Simulation summary

AgBi3O6 (silver bismuth oxide) (#10)
functional: B3LYP
computed band gap: 1.9 eV

Cs2PbZr3O8 (cesium lead zirconium oxide) (#160)
functional: HSE06
computed band gap: 4.7 eV

Si2BAs (#21)
functional: r²SCAN
computed band gap: 0.0 eV

Ba2AlBiO6 (barium aluminum bismuth oxide) (#225)
functional: B1WC
computed band gap: 1.4 eV

BiVO8Se2 (#14)
functional: BLYP
remark: it relaxed far from the starting structure
computed band gap: 2.8 eV

NdP3O9·3H2O (#174)
functional: HSE06
remark: 4f levels left out
computed band gap: 7.3 eV

intermetallic Ru5CoNi2 (#139), at 4 GPa
functional: LDA (VWN)
computed band gap: 0.0 eV

2H-ScCuO2 (P63/mmc)
functional: HSEsol
computed band gap: 3.6 eV
observed: ScCuO2 (phase not stated): band gap 3.5 eV

AlB2-type magnesium diboride (#191)
functional: N12-SX
computed band gap: 0.0 eV
observed: band gap 0 eV (a metal, no gap)

La6TeS12 (R-3)
functional: r²SCAN
computed band gap: 0.0 eV

zinc orthoborate (#2)
functional: HSE06
computed band gap: 4.8 eV

K3NpSn2Te6 (potassium neptunium tin telluride) (#12)
functional: HSE06
computed band gap: 0.0 eV